Simulation summary

- Rh4Zn3Ga (space group P4/mmm): r2SCAN meta-GGA worst-axis ρ0λ 9.63 ×10⁻¹⁶ Ω m²